First-principles data

Al$_6$Ru$_5$Co (Immm) / r2SCAN / DOS at the Fermi level 0.79 per eV per atom